First-principles data

compound, space group, theory, remark, result
yttrium copper selenide (YCuSe2), P2/m, r2SCAN, -, unit cell volume (8 atoms) 185.0 Å³
Y4C2PI, R-3m, r²SCAN+rVV10, -, volume of the unit cell (hexagonal axes) 510.5 Å³; number of atoms in the cell 24; volume per atom 21.27 Å³
intermetallic Cr2MoAg12, I4/m, PET-OMat-S (machine-learned potential), -, unit-cell volume (Z = 2) 524.1 Å³
strontium magnesium indium germanide (SrMg2InGe), I4mm, PET-OMAD-S (machine-learned potential), -, unit cell volume 249.4 Å³; number of atoms in the cell 10; volume per atom 24.94 Å³
magnesium hafnium nitride (MgHf3N), Pm-3m, SevenNet-0 (machine-learned potential), -, conventional cell volume (5 atoms) 92.24 Å³; volume per atom 18.45 Å³
Ag10PtAu, Fmmm, PBEsol, -, volume of the unit cell (Z = 4) 790.8 Å³; volume per atom 16.48 Å³
intermetallic Au2PdSn, R3m, PBEsol, -, unit-cell volume (hexagonal axes) 234.4 Å³; number of atoms in the cell 12
Zn4ThN4, P-3m1, HSE06, -, cell volume V 123.0 Å³; number of atoms in the cell 9
intermetallic HoNiIr, Imma, r2SCAN, -, unit-cell volume 193.6 Å³; number of formula units Z 4
ZrSi2O6, C222, PBE, -, cell volume 314.0 Å³; number of atoms in the cell 18; volume per atom 17.44 Å³
calcium lanthanum ruthenium silicide (CaLaRu4Si4), P4/mmm, r2SCAN, -, unit-cell volume 173.9 Å³; number of formula units Z 1
Ag2TeS, Cmc2_1, PBEsol, -, unit cell volume (16 atoms) 377.7 Å³
intermetallic NiCuAl2, P4/mmm, PBE, -, unit cell volume 50.63 Å³; number of atoms in the cell 4; volume per atom 12.66 Å³
Sr3Ir4Ge4, I-43m, r2SCAN, -, unit cell volume (22 atoms) 458.3 Å³; volume per atom 20.83 Å³
NbVWSi6, Fmm2, r2SCAN, -, cell volume (36 atoms) 488.5 Å³; volume per atom 13.57 Å³
Ba2Te2SeS3, Amm2, PET-MAD-S 1.6 (machine-learned potential), -, unit cell volume 470.7 Å³; number of formula units Z 2; volume per atom 29.42 Å³
zirconium nitride (Zr8N7), P4/mmm, r2SCAN, -, volume of the conventional unit cell 193.2 Å³; number of formula units Z 1
AgGaSTe, I2_12_12_1, r²SCAN+D3(BJ)-ATM, -, unit cell volume 405.5 Å³; number of formula units Z 4
Be2Ge2P3Bi, C2, PBEsol, -, cell volume 310.4 Å³; number of atoms in the cell 16; volume per atom 19.40 Å³
CGeSi6, Amm2, PBEsol, -, volume of the unit cell (Z = 2) 280.4 Å³; volume per atom 17.52 Å³
LiSrAs, P63/mmc, SOGGA11, -, unit-cell volume 145.6 Å³; number of formula units Z 2
intermetallic MgZrZn, P4/nmm, HSE06, -, unit-cell volume 119.0 Å³; number of atoms in the cell 6
pseudobrookite-type Al2TiO5, -, PET-MAD-S 1.6 (machine-learned potential), -, unit cell volume 324.5 Å³; number of formula units Z 4
intermetallic ZrPtAl, P-62m, PET-MAD-S 1.6 (machine-learned potential), doubtful: it relaxed to a cell whose proportions differ from the given one's by over 8%, unit-cell volume (9 atoms) 160.3 Å³